Simulation summary

We ran r2SCAN on Pd4Cu3Sb (space group Pmma) and found that its energy above the convex hull is 23 meV per atom, its cohesion energy is 4.07 eV atom⁻¹, its D(EF) is 0.32 per eV per atom, its unrenormalised electronic heat capacity coefficient is 6.08 mJ/(mol K²), its density is 10.67 g/cc and its formation energy E_f calculated with spin–orbit coupling (SOC) is -0.239 eV atom⁻¹.
When Mg7In12Ga (space group #148) is calculated with r2SCAN, the energy above the convex hull is 57 meV per atom, the cohesion energy is 2.24 eV atom⁻¹, the D(EF) is 0.42 per eV per atom, the unrenormalised electronic heat capacity coefficient is 19.8 mJ/(mol K²) and the density is 5.63 g/cc.
We ran r2SCAN on Ti4FeZn (space group #123) and found that its energy above the convex hull is 20 meV per atom, its cohesion energy is 4.29 eV atom⁻¹, its D(EF) is 0.59 per eV per atom, its unrenormalised electronic heat capacity coefficient is 8.40 mJ/(mol K²) and its density is 5.75 g/cc.
We ran r2SCAN on LaNi3Ir2 (space group #191) and found that its energy above the convex hull is 0.0 meV per atom, its cohesion energy is 5.76 eV atom⁻¹, its D(EF) is 0.72 per eV per atom, its unrenormalised electronic heat capacity coefficient is 10.20 mJ/(mol K²), its density is 12.54 g/cc and its formation energy E_f calculated with spin–orbit coupling (SOC) is -0.410 eV atom⁻¹.